Simulation summary

1. Bi2TiO4Cl2 in I4/mmm: HSE06+D3 net magnetic moment μ 0.0 μB/atom
2. NbFeCo2 in Fm-3m: r²SCAN net magnetic moment μ 1.6 μB/atom
3. NbNi5Te2 in I4/mmm: r2SCAN+rVV10 net magnetic moment μ 0.0 μB/atom
4. BaPdO2 in Cmcm: r²SCAN net magnetic moment μ 0.0 μB/atom